Computed values

At the r²SCAN+rVV10 level, Al1 O6 Ta2 (P42/mnm) shows a formation energy of -3.10 eV per atom.